First-principles data

compound	symmetry	theory	result	experiment
Ca2Sr2BaF10	No. 139	DFT (r2SCAN)	shear modulus 33.8 GPa; Young's modulus 88.2 GPa; Poisson ratio 0.31; density 4.10 g/cm³; hydrostatic bulk modulus 75.7 GPa; universal anisotropy index 0.24	-
Ba3SrPa2O9	C2	DFT (r2SCAN)	shear modulus 43.8 GPa; Young's modulus 115 GPa; Poisson ratio 0.31; density 6.95 g/cm³; hydrostatic bulk modulus 101 GPa; universal anisotropy index 0.09	-
Zr2Os3Ga	P63/mmc	DFT (LDA)	shear modulus 48 GPa; Young's modulus 135 GPa	-
CoTbSi2	No. 63	DFT (r2SCAN)	shear modulus 66.9 GPa; Young's modulus 172 GPa; Poisson ratio 0.29; density 7.05 g/cm³; hydrostatic bulk modulus 133 GPa; universal anisotropy index 0.19	-
POF3	No. 164	r2SCAN+rVV10	shear modulus 5 GPa; Young's modulus 14 GPa	-
SrCdC2O6	No. 148	DFT (r2SCAN)	shear modulus 26 GPa; Young's modulus 72 GPa	-
Sn19Ge4	No. 217	DFT (r2SCAN)	shear modulus 24 GPa; Young's modulus 61 GPa	-
Sc2Ni3PtGa2	P3m1	DFT (r2SCAN)	shear modulus 47.3 GPa; Young's modulus 128 GPa; Poisson ratio 0.35; density 8.32 g/cm³; hydrostatic bulk modulus 139 GPa; universal anisotropy index 0.16	-
Nb7Ba8O24	No. 156	DFT (r2SCAN)	shear modulus 58 GPa	-
LaP3O9·3H2O	No. 174	DFT (r2SCAN)	shear modulus 22.2 GPa; Young's modulus 56.9 GPa; Poisson ratio 0.28; density 2.97 g/cm³; hydrostatic bulk modulus 36.0 GPa; universal anisotropy index 1.2	-
L12 Mn3Sb	No. 221	DFT (r2SCAN)	shear modulus 43.0 GPa; Young's modulus 107 GPa; Poisson ratio 0.25; density 7.31 g/cm³; hydrostatic bulk modulus 70.5 GPa; universal anisotropy index 0.05	-
Ga2PdCa	No. 63	DFT (r2SCAN)	shear modulus 29.6 GPa; Young's modulus 77.6 GPa; Poisson ratio 0.31; density 6.26 g/cm³; hydrostatic bulk modulus 62.0 GPa; universal anisotropy index 1.1	-
AgIBr	No. 2	r2SCAN+rVV10	shear modulus 5.5 GPa; Young's modulus 15.1 GPa; Poisson ratio 0.37; density 5.75 g/cm³; hydrostatic bulk modulus 12.8 GPa; universal anisotropy index 7.3	-
CoMnLaP2	No. 119	DFT (r2SCAN)	shear modulus 50.7 GPa; Young's modulus 128 GPa; Poisson ratio 0.26; density 6.16 g/cm³; hydrostatic bulk modulus 88.1 GPa; universal anisotropy index 0.50	-
Pd3NiTi3As4	No. 6	DFT (r2SCAN)	shear modulus 52.7 GPa; Young's modulus 140 GPa; Poisson ratio 0.33; density 7.68 g/cm³; hydrostatic bulk modulus 138 GPa; universal anisotropy index 0.28	-
RuAsSe	No. 4	DFT (r2SCAN)	shear modulus 99.6 GPa; Young's modulus 244 GPa; Poisson ratio 0.22; density 7.96 g/cm³; hydrostatic bulk modulus 146 GPa; universal anisotropy index 0.34	RuAsSe (arsenopyrite type, P21/c): density = 8.11 g/cm³ (298 K, X-ray density)
CsDyGeI6	P312	r2SCAN+rVV10	shear modulus 3.8 GPa; Young's modulus 10.3 GPa; Poisson ratio 0.34; density 4.31 g/cm³; hydrostatic bulk modulus 8.6 GPa; universal anisotropy index 4.5	-
TaNiB	Cmcm	DFT (r2SCAN)	shear modulus 165 GPa; Young's modulus 412 GPa	-
Sr3RhTiO7	I4mm	DFT (r2SCAN)	shear modulus 83.1 GPa; Young's modulus 211 GPa; Poisson ratio 0.27; density 5.61 g/cm³; hydrostatic bulk modulus 153 GPa; universal anisotropy index 0.06	-
Pd2LiSb	No. 225	r2SCAN+rVV10	shear modulus 33 GPa; Young's modulus 91 GPa	-
TaTi5C6	No. 12	DFT (r2SCAN)	shear modulus 209 GPa; Young's modulus 501 GPa; Poisson ratio 0.20; density 6.61 g/cm³; hydrostatic bulk modulus 276 GPa; universal anisotropy index 0.00	-
SnNb4B2P	No. 187	DFT (r2SCAN)	shear modulus 113 GPa; Young's modulus 281 GPa; Poisson ratio 0.24; density 7.36 g/cm³; hydrostatic bulk modulus 181 GPa; universal anisotropy index 0.29	-
Zr6FeCu	I4/mmm	DFT (r2SCAN)	shear modulus 46.0 GPa; Young's modulus 121 GPa; Poisson ratio 0.31; density 6.95 g/cm³; hydrostatic bulk modulus 106 GPa; universal anisotropy index 0.23	-
Sc2GeO5	No. 15	DFT (r2SCAN)	shear modulus 58.0 GPa; Young's modulus 151 GPa; Poisson ratio 0.30; density 4.04 g/cm³; hydrostatic bulk modulus 125 GPa; universal anisotropy index 0.51	-
Mn5Co6Al	Cmmm	DFT (r2SCAN)	shear modulus 126 GPa; Young's modulus 313 GPa; Poisson ratio 0.24; density 7.95 g/cm³; hydrostatic bulk modulus 204 GPa; universal anisotropy index 0.52	-
In2RuHf6	No. 189	DFT (r2SCAN)	shear modulus 47.6 GPa; Young's modulus 126 GPa; Poisson ratio 0.32; density 12.2 g/cm³; hydrostatic bulk modulus 117 GPa; universal anisotropy index 0.82	-
AlCuBr4	No. 112	r2SCAN+rVV10	shear modulus 9.7 GPa; Young's modulus 24.6 GPa; Poisson ratio 0.27; density 4.08 g/cm³; hydrostatic bulk modulus 17.3 GPa; universal anisotropy index 1.4	-
In2Rh2Zr	No. 164	DFT (r2SCAN)	shear modulus 46.2 GPa; Young's modulus 125 GPa; Poisson ratio 0.35; density 8.98 g/cm³; hydrostatic bulk modulus 137 GPa; universal anisotropy index 0.09	-
C12H12I3N2Sb	No. 2	r2SCAN+rVV10	shear modulus 5.5 GPa; Young's modulus 14.3 GPa; Poisson ratio 0.30; density 2.68 g/cm³; hydrostatic bulk modulus 8.4 GPa; universal anisotropy index 16	-
Ru16AlSi15	Fm-3m	DFT (r2SCAN)	shear modulus 108 GPa; Young's modulus 287 GPa	-
Cu2GeSe3	No. 9	DFT (r2SCAN)	shear modulus 29.6 GPa; Young's modulus 77.4 GPa; Poisson ratio 0.31; density 5.61 g/cm³; hydrostatic bulk modulus 67.5 GPa; universal anisotropy index 0.79	Cu2GeSe3 (tetragonal ZnS-type): density = 5.626 g/cm³ (X-ray)
Li4BeN2	R-3m	DFT (r2SCAN)	shear modulus 50.7 GPa; Young's modulus 124 GPa; Poisson ratio 0.22; density 1.66 g/cm³; hydrostatic bulk modulus 71.8 GPa; universal anisotropy index 1.6	-